At the r²SCAN with HSE06 band edges level, a missing As atom (v<sub>As</sub>) in ZnSiAsP in I2<sub>1</sub>2<sub>1</sub>2<sub>1</sub>, orthorhombic shows a zero-phonon line energy E<sub>ZPL</sub> for capture of a hole by the defect with charge -1 of 0.95 eV, a relaxation energy for hole capture in charge state -1 of 0.43 eV, an average phonon energy for hole capture in charge state -1 of 14 meV, a lower bound to the Huang-Rhys S factor for hole capture at a centre in charge state -1 of 31.8, a crossing-point barrier for nonradiative multiphonon hole capture by the center in charge state -1 of 0.15 eV and a peak photon energy emitted if hole capture by the -1 charge state is radiative of 0.51 eV. At the DFT (r2SCAN) level, Ba2(O2)F2 in P21/c shows a distance to the convex hull of 94 meV per atom, a cohesive energy per atom of 4.96 eV/atom and a mass density of 5.07 g/cm³. According to DFT (r2SCAN), LaPd8Cu4 in I4/mmm has a partial DOS of La 5d states at E<sub>F</sub> per eV and La atom of 0.31, a partial DOS of La 4f states at E<sub>F</sub> per eV and La atom of 0.015, a partial DOS of Pd 4d states at E<sub>F</sub> per eV and Pd atom of 0.33 and a partial DOS of Cu 3d states at E<sub>F</sub> per eV and Cu atom of 0.11. According to DFT (r2SCAN), Sr5As2S2 in P-4m2 has a magnetic moment of 0.00 μB per atom.